First-principles data

| Formula | Space group | Method | Unit cell volume [Å³] | Number of formula units Z |
|---|---|---|---|---|
| Ni₂HfAs₂ | P-3m1 | PET-OMat-S (machine-learned potential) | 80.75 | 1 |